DFT results

Q: What does r2SCAN+rVV10 give for TaNF2 [#194]?
A: The conventional cell volume is 120.2 Å³, the number of formula units Z is 2 and the volume per atom is 15.03 Å³.

Task: estimate the r²SCAN result for TlAg3O3 [#189].
Answer: volume of the conventional unit cell (7 atoms) 117.5 Å³